Mg₂Li₃SbO₆ (space group C2/m), temperature: 300 by Boltzmann equation in PET-MAD, on a structure that the potential relaxed and DFT didn't -> direction-averaged lattice thermal conductivity at 300 K from the phonon BTE with a machine-learning interatomic potential 5.01 W/m·K, maximum directional lattice thermal conductivity κ_lat at T = 300 K (BTE with MLIP force constants) 5.65 W/m·K, LTC in the most thermally resistive direction at 300 K from the phonon Boltzmann equation with MLIP force constants 3.77 W/m·K, κ_L,max/κ_L,min at 300 K (MLIP, BTE) 1.50, MLIP-BTE average κ_lat at 300 K with no isotope scattering 5.04 W/m·K, mean ratio of phonon linewidth to phonon frequency at 300 K from the Boltzmann equation with MLIP force constants 4.39 %
Na₃HTe (space group Pm3̄m), temperature: 300 by Boltzmann equation in PET-MAD, on a structure that the potential relaxed and DFT didn't -> direction-averaged lattice thermal conductivity at 300 K from the phonon BTE with a machine-learning interatomic potential 1.33 W/m·K, maximum directional lattice thermal conductivity κ_lat at T = 300 K (BTE with MLIP force constants) 1.33 W/m·K, LTC in the most thermally resistive direction at 300 K from the phonon Boltzmann equation with MLIP force constants 1.33 W/m·K, κ_L,max/κ_L,min at 300 K (MLIP, BTE) 1.00, MLIP-BTE average κ_lat at 300 K with no isotope scattering 1.33 W/m·K, mean ratio of phonon linewidth to phonon frequency at 300 K from the Boltzmann equation with MLIP force constants 5.40 %